Computed values

At the r2SCAN+rVV10 level, BaIn4 (space group I4/mmm) shows a cell volume V of 296.7 Å³, a number of atoms in the cell of 10 and a volume per atom of 29.67 Å³. According to DFT (PBEsol), Ca<sub>2</sub>O<sub>8</sub>Sn<sub>3</sub> (space group C2/m) has a cell volume V of 359.4 Å³ and a number of formula units Z of 2.